First-principles data

GGA-PBEsol run on bcc Na finished: unit-cell volume = 72.73 Å³, number of atoms in the cell = 2
r²SCAN run on La12CuIr5O36 (P-1) finished: unit-cell volume (54 atoms) = 781.4 Å³, volume per atom = 14.47 Å³
optB86b-vdW run on Ba4Ge3S9Cl2 (P63) finished: unit-cell volume = 995.0 Å³, number of formula units Z = 2, volume per atom = 27.64 Å³
r2SCAN+SOC run on Ba3SrO4 (Pm-3m) finished: unit-cell volume (8 atoms) = 162.9 Å³, volume per atom = 20.36 Å³
BEEF-vdW run on Ni3P (I-4) finished: unit-cell volume (32 atoms) = 356.5 Å³, volume per atom = 11.14 Å³
r²SCAN run on Rb3PaF8 (I4/mmm) finished: unit-cell volume (Z = 2) = 465.1 Å³, volume per atom = 19.38 Å³
HSE run on Cs3KAg2As2 (Pm) finished: unit-cell volume = 289.2 Å³, number of formula units Z = 1
HSE06+D3 run on C24H15F6O8SbS8 (P-1) finished: unit-cell volume = 743.3 Å³, number of formula units Z = 1, volume per atom = 11.99 Å³
PBE+D3(BJ) run on AgGaS2 (P3m1) finished: unit-cell volume = 179.4 Å³, number of formula units Z = 2
HSE run on Cu2ZnSiSe2Te2 (Fmm2) finished: unit-cell volume (Z = 4) = 771.3 Å³
MACE-MPA-0 (machine-learned potential) run on V2MoFe (Fm-3m) finished: unit-cell volume (Z = 4) = 212.0 Å³
GGA-PBEsol run on CdAl2HfO6 (P-6m2) finished: unit-cell volume = 122.2 Å³, number of formula units Z = 1
rVV10 run on PbSnSeTe (P3m1) finished: unit-cell volume (8 atoms) = 301.8 Å³
SevenNet-0 (machine-learned potential) run on Li2NbO2 (P-3m1) finished: unit-cell volume = 46.41 Å³, number of atoms in the cell = 5
PBE+D3(BJ) run on ZrTe2 (C2/m) finished: unit-cell volume = 170.2 Å³, number of atoms in the cell = 6, volume per atom = 28.37 Å³
GGA-PBEsol run on Sc4ZrAg5 (P4/mmm) finished: unit-cell volume (Z = 1) = 193.5 Å³, volume per atom = 19.35 Å³
SevenNet-0 (machine-learned potential) run on InLiO (C2/m) finished: unit-cell volume = 404.0 Å³, number of atoms in the cell = 24
PET-OMat-S (machine-learned potential) run on YSc2In3N6 (Cm) finished: unit-cell volume = 307.4 Å³, number of formula units Z = 2, volume per atom = 12.81 Å³
r²SCAN run on Hf2Si (I4/mcm) finished: unit-cell volume (Z = 4) = 222.4 Å³
GGA-PBEsol run on Ta4Pd3Au (Pm) finished: unit-cell volume (Z = 1) = 131.9 Å³
GGA-PBEsol run on Ag2SnCdCl6 (R3) finished: unit-cell volume (hexagonal axes, 30 atoms) = 739.8 Å³
SevenNet-0 (machine-learned potential) run on TiCo2Al (P4/mmm) finished: unit-cell volume (Z = 1) = 49.39 Å³
r2SCAN+rVV10 run on ilmenite-type CuVO3 (R-3) finished: unit-cell volume (hexagonal axes) = 292.5 Å³, number of formula units Z = 6, volume per atom = 9.750 Å³
SCAN+rVV10 run on Mg3Hg4S5Se2 (R3m) finished: unit-cell volume (hexagonal axes) = 1054 Å³, number of atoms in the cell = 42, volume per atom = 25.10 Å³
r2SCAN+D3(BJ) run on CaAgPO4 (I-4) finished: unit-cell volume = 227.7 Å³, number of formula units Z = 2
r2SCAN+rVV10 run on SnPbCl2I2 (P-1) finished: unit-cell volume = 419.0 Å³, number of formula units Z = 2, volume per atom = 34.92 Å³
GGA-PBE run on Sc3GaN4 (P-6m2) finished: unit-cell volume = 104.1 Å³, number of formula units Z = 1
SevenNet-l3i5 (machine-learned potential) run on CaS3 (Aea2) (remark: doubtful: it relaxed to a cell whose proportions differ from the given one's by over 8%) finished: unit-cell volume (16 atoms) = 368.8 Å³
PET-OMat-S (machine-learned potential) run on B4PAsSb2 (Pm) finished: unit-cell volume (8 atoms) = 123.3 Å³
revM06 run on MgGaAlSe2Te2 (C2) finished: unit-cell volume (14 atoms) = 402.8 Å³
GGA-PBEsol run on Ti3Nb3Pb2 (R32) finished: unit-cell volume (hexagonal axes) = 438.3 Å³, number of atoms in the cell = 24
r²SCAN run on Hf2NbOs4Ga (P4/mmm) finished: unit-cell volume = 128.2 Å³, number of formula units Z = 1, volume per atom = 16.03 Å³